Computed values

ZrU2Rb2Se6 in No. 12 was studied in r²SCAN+rVV10, where its energy above hull equals 9 meV/atom, its cohesive energy equals 4.87 eV/atom, its states at Fermi level equals 0.10 per eV per atom, its unenhanced Sommerfeld coefficient equals 2.5 mJ/(mol K²), its density equals 5.67 g/cm³ and its formation energy with spin-orbit coupling equals -1.597 eV/atom.
Within r²SCAN+U, SrCoIrO6 in P312 is found to have an energy above hull of 26 meV/atom, a states at Fermi level of 0.25 per eV per atom, an unenhanced Sommerfeld coefficient of 5.22 mJ/(mol K²), a density of 6.14 g/cm³ and a formation energy with spin-orbit coupling of -1.477 eV/atom.